DFT results

Calculations on Au8Sn2Ge [C2/m] with r²SCAN yield a Fermi-level density of states of 0.32 per eV per atom.
Calculations on CaLaMg2 [P4/mmm] with r²SCAN yield a L* value of 81, a CIE 1976 a* coordinate of -6, a color parameter b* of 6 and a C* value in CIELAB color space of 8.
With MACE-MPA-0 (machine-learned potential), we obtain for RuPd8Fe2 [#12] (remark: without LO-TO splitting) an ω_max(Γ) of 196 1/cm.
With PET-OMat-S (machine-learned potential), we obtain for Pd2YGe2 [#139] (uniaxial strain ∥ [100]: +1%, transverse dimensions constant) (remark: without LO-TO splitting) an ω_max(Γ) of 250 1/cm.
Calculations on electrons in cubic scandium trihydride with HSE06+SOC yield a Seebeck coefficient (1e+18 cm⁻³ doping, 900 K) of -17 μV K⁻¹, a Seebeck coefficient (1e+19 cm⁻³ doping, 900 K) of -17 μV K⁻¹, a Seebeck coefficient (1e+20 cm⁻³ doping, 900 K) of -18 μV K⁻¹ and a Seebeck coefficient (1e+21 cm⁻³ doping, 900 K) of -28 μV K⁻¹.
With r²SCAN, we obtain for HfTeO5 [#15] a conduction-band effective mass along the bc-plane normal of 0.35 m0, an electron effective mass along [010] of 0.64 m0 and a m_e* along c of 1.2 m0.
Calculations on C14H8S2 [P21/c] with r2SCAN+rVV10 yield an E above hull of 160 meV/atom, an E_coh of 5.48 eV/atom and a density ρ of 1.55 g/cm^3.
With r2SCAN+rVV10, we obtain for LiSH·H2O [#12] a B/G ratio of 2.57, a longitudinal sound velocity of 5.00 km s⁻¹, a transverse acoustic velocity of 2.53 km s⁻¹, an average acoustic velocity of 2.84 km s⁻¹, a Debye temperature (Θ_D) of 375 K and a glass limit of κ_lat of 1.1 W/(m K).
With r²SCAN, we obtain for Ga3PtSc2YGe2(0 1 0) surface [#38] (film thickness 11.9 Å) an average DOS within approximately ±0.2 eV of the Fermi level of 0.198 states/eV per atom.
Calculations on PaHo3Rb3S8 [#166] with r2SCAN+rVV10 yield a magnitude of the Pa spin magnetic moment with spin-orbit coupling, excluding 4f moments of 0.88 Bohr magnetons.
With r²SCAN, we obtain for CoHf4N2 [#63] a V_zz(Co) of 7.94 ×10²¹ V/m², an EFG asymmetry parameter η at the Co site of 0.32, an unsigned quadrupole coupling constant (QCC) of Co of 80.7 MHz, a highest pure quadrupole resonance frequency of cobalt of 17.1 MHz, a V_zz(N) of -0.33 ×10²¹ V/m² and an EFG asymmetry parameter η at the N site of 0.74.
With r²SCAN, we obtain for Mo2P3 [#187] a mean surface energy of the equilibrium morphology of 1.83 J m-2, a fraction of the Wulff shape covered by the predominant {hkl} family of 30 %, a flatness of the Wulff polyhedron of 1.38, an elongation of the equilibrium morphology of 1, an equilibrium morphology sphericity of 0.94 and an energy of formation for a particle 5 nanometres in size of -0.381 eV/atom.
Calculations on Mn2RbS4 [#10] with r²SCAN yield a K_0 of 38 GPa.
Calculations on Al6Ag5Y3 [#71] with r²SCAN yield a resistivity × MFP, worst axis of 37.9 ×10⁻¹⁶ Ω m².
Calculations on InAuTi [#216] with GW (G₀W₀@r2SCAN) yield a Z factor at the valence band edge of 0.68, a spectral weight of the quasiparticle peak at the CBM of 0.69 and a calculated band gap with SOC of 0.38 eV.
Calculations on In3Pd2Mg [#191] with vdW-DF-C09 yield a lowest zone-centre optic mode frequency (negative when imaginary) of -61.17 1/cm.
With r²SCAN, we obtain for Rb3SrB2O6 [#164] a L* value of 23, a CIE 1976 a* coordinate of -2, a color parameter b* of -6 and a C* value in CIELAB color space of 6.
Calculations on NaKCsP [#164] with LDA (remark: doubtful) yield an orientationally averaged effective hole mass (harmonic average) of 2.734 m0.
Calculations on Na2MnS2O8(1 1 -1) surface [#15] (terminated by half a plane of O, with MnO3 beneath) with r2SCAN+U yield a height of occupied surface states above the valence-band maximum (VBM) of 0.34 eV, a lowest empty surface level below the bottom of the conduction band of 0.34 eV and an average surface stress (f_xx + f_yy)/2 (positive in tension) of 0.8 N/m.
Calculations on Ba3PbB3O9 [#148] with r²SCAN yield a d_NN(B–O) of 1.37 Å, a d_NN(Pb–O) of 2.19 Å and a d_NN(Ba–O) of 2.66 Å.
Calculations on IrV [#63] with r²SCAN (remark: metallic, and in good metals electrons carry most of the heat) yield a B/G ratio of 2.15, a longitudinal sound velocity of 5.68 km s⁻¹, a transverse acoustic velocity of 3.04 km s⁻¹, an average acoustic velocity of 3.40 km s⁻¹, a Debye temperature (Θ_D) of 423 K and a glass limit of κ_lat of 1.1 W/(m K).
Calculations on SrAuZn2Si [I4mm] with r²SCAN yield an unsigned quadrupole coupling constant (QCC) of Zn of 7.32 MHz, a highest pure quadrupole resonance frequency of zinc of 2.20 MHz, a V_zz(Si) of 1.85 ×10²¹ V/m² and an EFG asymmetry parameter η at the Si site of 0.00.
Calculations on TiMo5Ir2 [P-4m2] with MACE-MPA-0 (machine-learned potential) (remark: without LO-TO splitting) yield an ω_max(Γ) of 226 1/cm.
Calculations on an O vacancy in HgMg3O4 [#65] (4h site at (0.22, 0, 0.5), in equilibrium with the host's decomposition products) with r2SCAN with HSE06 band edges (remark: further charges may be stable) yield a formation energy for E_F in the middle of the band gap of 1.55 eV.